Simulation summary

Crystal & Symmetry & Theory & Valence spin splitting [meV] & Valence spin splitting coefficient α [eV Å] & Conduction spin splitting [meV] & Conduction spin splitting coefficient α [eV Å] \\
\hline
UO(P2O7) & C2/m & r2SCAN + spin-orbit coupling & 0.00 & 0.00 & 0.00 & 0.00 \\